{"compound": "Ti3Fe2Co", "space_group": "P4/mmm", "method": "r²SCAN + spin-orbit coupling", "orbital moment of Co for c-axis magnetisation [μ_B]": 0.039, "orbital moment per Co atom (M ∥ a) [μ_B]": 0.039}
{"compound": "c-Si", "system": "S–Au complex (S_Si–Au_Si)", "method": "HSE06", "remark": "another spin is within 0.1 eV", "magnetic moment (q = +1) [μ_B]": 2}
{"compound": "Sr2IrSi", "space_group": "Amm2, orthorhombic", "system": "193Ir Mössbauer parameters", "method": "r2SCAN", "isomeric shift of iridium referred to Ir metal [mm/s]": 1.41}
{"compound": "Ba4GaBi", "space_group": "C2/c, monoclinic", "method": "HSE06", "calculated E_gap [eV]": 0.0}